Computed values

cristobalite-like BPO4, O vacancy (V_O), under the most favorable growth conditions for the defect
functional: r²SCAN with HSE06 band edges
remark: further charges may be stable
E_f(q = +2, E_F = E_VBM): -3.76 eV
E_f(q = +1, E_F = E_VBM): -1.48 eV
E_f(q = 0, E_F = E_VBM): 1.35 eV